Computed values

## zircon-type ScPO4 [I41/amd]
diffusion Monte Carlo on cohesion (with LDA's fixed nodes, against r2SCAN+rVV10) results
DMC correction to the cohesive energy: -0.17 eV per atom